DFT results

According to rev-vdW-DF2, ScTe3 (space group Cmcm) has a volume of the conventional unit cell of 448.0 Å³, a number of formula units Z of 4 and a volume per atom of 28.00 Å³. At the r2SCAN level, hexagonal Rb3CoS3 (space group P6_3/m, #176) shows a volume of the conventional unit cell (14 atoms) of 504.0 Å³. At the r²SCAN+U level, rhombohedral Li4CuFe3O8 (space group R-3m, #166) shows a cell volume (hexagonal axes) of 431.5 Å³ and a number of atoms in the cell of 48. At the PBEsol level, trigonal SrGe2S3 (space group P-3m1, #164) shows a volume of the conventional unit cell of 130.3 Å³, a number of formula units Z of 1 and a volume per atom of 21.72 Å³. At the r2SCAN level, monoclinic NaBeBr3 (space group C2, #5) shows a unit cell volume (20 atoms) of 595.8 Å³. According to PBEsol, cubic Zr3SnO (space group Pm-3m, #221) has a unit cell volume of 88.38 Å³ and a number of atoms in the cell of 5. At the PBE+U level, trigonal CaV2Si2O8 (space group P-3c1, #165) shows a unit cell volume of 373.1 Å³ and a number of formula units Z of 2. According to r²SCAN+U, cubic NiRhF6 (space group Fm-3m, #225) has a volume of the unit cell of 472.0 Å³ and a number of atoms in the cell of 32. According to r²SCAN+rVV10, trigonal ZrPd2O6 (space group P-31m, #162) has a unit cell volume (Z = 1) of 100.9 Å³. According to r2SCAN, C2Si3 (space group Imma) has a conventional cell volume (Z = 4) of 246.1 Å³. According to r²SCAN+rVV10, monoclinic C12H14I2N2 (space group P2_1/c, #14) has a volume of the unit cell (60 atoms) of 687.0 Å³. According to PET-OMat-S (machine-learned potential), Co4InAlB4 (space group Cmmm) has a unit-cell volume of 194.5 Å³ and a number of atoms in the cell of 20. At the HSE06 level, orthorhombic SrZnO2 (strontium zinc oxide) (space group Pnma, #62) shows a unit-cell volume (16 atoms) of 220.8 Å³. At the r²SCAN+rVV10 level, Rh2GeS5 (space group C2) shows a volume of the unit cell of 3083 Å³, a number of formula units Z of 20 and a volume per atom of 19.27 Å³. At the r2SCAN level, triclinic La20Cu9O40 (space group P-1, #2) shows a conventional cell volume (Z = 1) of 941.9 Å³. According to PET-MAD-S 1.6 (machine-learned potential), tetragonal Ag2CuVTe4 (space group P-42m, #111) has a unit cell volume of 245.3 Å³ and a number of formula units Z of 1. According to r2SCAN, perovskite LiNiH3 has a unit cell volume (Z = 1) of 33.15 Å³. According to r2SCAN, rhombohedral Pb2Zn3Se3Te2 (space group R3m, #160) has a unit cell volume (hexagonal axes) of 924.2 Å³, a number of formula units Z of 3 and a volume per atom of 30.81 Å³. According to r2SCAN, trigonal Nd2Ti3O9 (space group P-3c1, #165) has a cell volume (28 atoms) of 341.9 Å³ and a volume per atom of 12.21 Å³. According to HSE06, orthorhombic Cu2CdSiO4 (space group C222, #21) has a unit cell volume (Z = 2) of 241.1 Å³. According to PET-MAD-S 1.6 (machine-learned potential), rhombohedral Cu3TaS3Se (space group R3m, #160) has a conventional cell volume (hexagonal axes) of 509.4 Å³ and a number of atoms in the cell of 24. According to r2SCAN, trigonal Zn8SeTe7 (space group P3m1, #156) has a conventional cell volume of 445.6 Å³ and a number of formula units Z of 1. At the r2SCAN level, monoclinic Sc3MgN (space group Pm, #6) shows a cell volume (10 atoms) of 190.1 Å³. At the r²SCAN+D3(BJ) level, GeS (space group Cmcm) shows a conventional cell volume of 191.8 Å³ and a number of formula units Z of 4. According to PBE, anatase-type zirconia has a unit-cell volume (Z = 4) of 176.7 Å³. According to r2SCAN, tetragonal Th5PSe4 (space group I4/mmm, #139) has a unit cell volume of 520.8 Å³, a number of atoms in the cell of 20 and a volume per atom of 26.04 Å³. At the r2SCAN level, cubic Fe8N7 (space group F-43m, #216) shows a unit cell volume (60 atoms) of 708.0 Å³ and a volume per atom of 11.80 Å³. At the PET-OMat-S (machine-learned potential) level, trigonal ordered In0.75Al0.25N (space group P3m1, #156) shows a unit cell volume of 117.4 Å³, a number of atoms in the cell of 8 and a volume per atom of 14.68 Å³. At the r2SCAN level, trigonal Li2Ni3Co3TiO9 (space group P31m, #157) shows a unit-cell volume (Z = 1) of 161.8 Å³. According to r2SCAN, monoclinic Na4Mg4RhBi3 (space group C2/m, #12) has a unit cell volume of 1297 Å³, a number of formula units Z of 4 and a volume per atom of 27.03 Å³. According to PBEsol, trigonal Ac2O3 (actinium oxide) (space group P-3m1, #164) has a conventional cell volume of 89.01 Å³ and a number of atoms in the cell of 5. According to HSEsol, tetragonal Tl24SrZn7Cl40 (space group I-4m2, #119) has a unit-cell volume (Z = 2) of 4003 Å³.